DFT results

We ran r²SCAN+U on spinel magnesium manganite (I4_1/amd) (at 300 K) and found that its phononic part of the thermal conductivity for heat flow along the crystallographic a axis is 24 W/m·K, its lattice thermal conductivity along the b axis is 24 W/m·K and its lattice thermal conductivity along [001] is 14 W/m·K.

We ran the study of a defect in HSE06 (with r²SCAN+rVV10's lattice and size correction) on Hf incorporated on the Nd sublattice in Nd3S2Br5 (Pnma) (remark: 4f levels left out) and found that its donor level below the CBM (HSE06) is 0.82 eV, its E_A − E_VBM of the defect (HSE06) is 3.68 eV and its min(E_T − E_V, E_C − E_T) for the deepest defect level in HSE06 is 0.82 eV.

We ran DFT-HSE06 on InAl3AsSb3 (Cm) (at 1 GPa) and found that its longest center-to-vertex distance in the As coordination polyhedron is 2.551 Å and its relative volume variation is -1.701 %.

When a (010)-oriented surface of GaAl2As3 (Pmn2_1) (12.1 Å film) is calculated with DFT-PBEsol, the surface energy σ is 0.80 J/m².

We ran DFT-r2SCAN on CaMgAl (Imma) and found that its electric field gradient V_zz at Ca is 0.77 ×10²¹ V/m², its Ca quadrupolar asymmetry parameter η_Q is 0.79, its absolute value of eQV_zz/h at the calcium nucleus is 0.757 MHz, its position of the highest-frequency peak in the calcium NQR spectrum is 0.151 MHz, its electric field gradient V_zz at Mg is 0.21 ×10²¹ V/m² and its Mg quadrupolar asymmetry parameter η_Q is 0.95.

When Na3Cd2Cl7 (I4/mmm) is calculated with vdW-DF-C09, the lowest q = 0 optical phonon frequency ν_opt (minus sign if imaginary) is -61.21 1/cm.

When YTi2Ge2 (I4/mmm) is calculated with DFT-r2SCAN, the ρ × λ (worst axis) is 35.4 ×10⁻¹⁶ Ω m².

When Ti2SiGe (P2/m) is calculated with r²SCAN+SOC (remark: doubtful), the mean Fermi velocity ⟨v_F⟩ is 3.634 10⁵ m/s.